DFT results

Formula; Symmetry; Functional; Result
WS2O; P6/mmm; HSE06; "cell volume 269.4 Å³; number of formula units Z 3"
TaNbN2; Imm2; PBEsol; "unit cell volume (8 atoms) 85.25 Å³; volume per atom 10.66 Å³"
Ca2Au4In3; Cmce; r2SCAN; "cell volume V 812.2 Å³; number of atoms in the cell 36; volume per atom 22.56 Å³"
MgNiAl; Pnma; r2SCAN; "conventional cell volume 180.2 Å³; number of atoms in the cell 12"
CoNiCu2; R-3m; EAM (force field); "unit-cell volume (hexagonal axes) 136.5 Å³; number of formula units Z 3"
MgSO4; I41/amd; HSE06; "conventional cell volume 247.3 Å³; number of atoms in the cell 24; volume per atom 10.30 Å³"
Ca2TaIr4Si3; P-4m2; HSE06; "cell volume 174.1 Å³; number of formula units Z 1"
NaLiY2Te4; Cm; LDA; volume of the conventional unit cell (16 atoms) 447.7 Å³
Cr3Se4; R-3; PBEsol; cell volume (hexagonal axes, 42 atoms) 741.7 Å³
ZrCl3Br; Pmn21; HSE06+D3(BJ); "conventional cell volume 321.7 Å³; number of atoms in the cell 10"
Sn2SeTe; P-6m2; MACE-MPA-0 (machine-learned potential); unit-cell volume (4 atoms) 122.1 Å³
LaBiSc2O6; P-3m1; SevenNet-0 (machine-learned potential); volume of the conventional unit cell (Z = 1) 151.4 Å³
Mn3Pb2O9; Cc; PBE+U; "volume of the conventional unit cell 769.4 Å³; number of atoms in the cell 56"
AlB5P6; Amm2; PBE+D3(BJ); "volume of the conventional unit cell (24 atoms) 390.2 Å³; volume per atom 16.26 Å³"
CuBiO2; R-3m; PBE; "conventional cell volume (hexagonal axes) 163.4 Å³; number of atoms in the cell 12"
Au2CuSb; P4/mmm; PET-MAD-S 1.6 (machine-learned potential); volume of the unit cell (4 atoms) 73.16 Å³